Simulation summary

| Compound | Symmetry | Theory | Result |
|---|---|---|---|
| BaRuSnP | P4/nmm, tetragonal | r2SCAN+rVV10 | mean Bader atomic volume of barium 28.2 Å^3; mean Bader atomic volume of ruthenium 17.1 Å^3; mean Bader atomic volume of tin 33.8 Å^3; mean Bader atomic volume of phosphorus 21.6 Å^3 |
| Ca3Nb4O12F2 | R-3m, rhombohedral | r²SCAN | mean Bader atomic volume of calcium 12.2 Å^3; mean Bader atomic volume of niobium 8.8 Å^3; mean Bader atomic volume of oxygen 14.6 Å^3; mean Bader atomic volume of fluorine 16.6 Å^3 |